According to PET-OMAD-S (machine-learned potential), SnSiAs2 (I-42d) has a unit cell volume of 382.6 Å³ and a number of formula units Z of 4.

According to DFT-LDA, SI2 (P42/mnm) has a unit cell volume (Z = 2) of 209.4 Å³.

At the BEEF-vdW level, LuScSi2O7 (C2) shows a unit cell volume (Z = 2) of 272.4 Å³.

At the MACE-MPA-0 (machine-learned potential) level, CsTlZn2Sb2 (P-3m1) shows a unit cell volume (Z = 1) of 203.9 Å³.

According to HSE, Ti2GaN (R-3m) has a unit cell volume (hexagonal axes) of 153.5 Å³, a number of formula units Z of 3 and a volume per atom of 12.79 Å³.

At the vdW-DF2 level, wurtzite LiBr (P63mc) shows a unit cell volume (4 atoms) of 107.8 Å³.

At the HSE level, MgZnPb2As4 (I-4) shows a unit cell volume of 444.6 Å³ and a number of formula units Z of 2.

At the GGA-PBEsol level, SnGe7 (Cm) shows a unit cell volume of 387.2 Å³ and a number of formula units Z of 2.

At the MACE-MPA-0 (machine-learned potential) level, Fe2Co5Ge (Pbam) shows a unit cell volume of 184.4 Å³ and a number of formula units Z of 2.

At the r2SCAN-L level, ZrCu4Cd (F-43m) shows a unit cell volume of 350.3 Å³, a number of formula units Z of 4 and a volume per atom of 14.60 Å³.

According to SOGGA, Sc3AlN4 (C2/m) has a unit cell volume of 167.6 Å³ and a number of formula units Z of 2.

At the mBEEF level, Sr2ZnS2F2 (P-4m2) shows a unit cell volume (7 atoms) of 137.5 Å³.

According to HSE06+D3, Ag2CdSeI2 (Cmc21) has a unit cell volume (24 atoms) of 760.3 Å³.

At the r2SCAN+rVV10 level, Be3TeSe2 (Imm2) shows a unit cell volume of 225.2 Å³, a number of atoms in the cell of 12 and a volume per atom of 18.77 Å³.

At the PET-OMat-S (machine-learned potential) level, AlCu (Cmcm) shows a unit cell volume of 109.3 Å³, a number of formula units Z of 4 and a volume per atom of 13.66 Å³.

According to GGA-PBEsol, MnCoPtCu (Pmmm) has a unit cell volume (Z = 1) of 49.34 Å³.

According to vdW-DF2, Rb2TeI6 (Fm-3m) has a unit cell volume of 1736 Å³ and a number of formula units Z of 4.

According to WC, Ba2PbTiO6 (Fm-3m) has a unit cell volume of 560.9 Å³ and a number of atoms in the cell of 40.

According to PBE+D3(BJ), CuPt-ordered InGaSb2 has a unit cell volume (hexagonal axes) of 389.4 Å³, a number of atoms in the cell of 12 and a volume per atom of 32.45 Å³.

According to r²SCAN, RbNaCdS2 (I-4m2) has a unit cell volume (Z = 2) of 265.8 Å³ and a volume per atom of 26.58 Å³.

According to HSE06+D3, ZrSe2 (R-3m) has a unit cell volume (hexagonal axes) of 221.4 Å³, a number of atoms in the cell of 9 and a volume per atom of 24.60 Å³.

According to r²SCAN, CrB2 (P63/mmc) has a unit cell volume (Z = 2) of 48.30 Å³.

According to MACE-MPA-0 (machine-learned potential), Zn2GeO4 (I-42m) has a unit cell volume (Z = 2) of 192.1 Å³.

According to GGA-PBEsol, Y2Sc2InN5 (I4/mmm) has a unit cell volume (Z = 2) of 256.4 Å³.

At the OFR2 level, Hf4Ta4MnRu7 (P-43m) shows a unit cell volume of 253.0 Å³, a number of formula units Z of 1 and a volume per atom of 15.81 Å³.

According to r2SCAN+U, Rb2MnF4 (I-42m) has a unit cell volume (14 atoms) of 378.1 Å³.

At the r²SCAN level, Sc11Ir4Al9 (Cmmm) shows a unit cell volume (48 atoms) of 899.0 Å³.

At the r²SCAN level, NaTaS3 (Cmcm) shows a unit cell volume (20 atoms) of 389.4 Å³.

According to r²SCAN, Zr2Tl3Ge2Te2 (I4/mmm) has a unit cell volume of 455.0 Å³ and a number of formula units Z of 2.

At the PET-MAD-S 1.6 (machine-learned potential) level, 1T-LiTiS2 shows a unit cell volume of 63.33 Å³ and a number of atoms in the cell of 4.

According to GGA-PBEsol, MgRhSb (F-43m) has a unit cell volume (Z = 4) of 235.7 Å³.

According to MACE-MPA-0 (machine-learned potential), GdFe2 (Fd-3m) (remark: not the ground state) has a unit cell volume of 390.2 Å³ and a number of formula units Z of 8.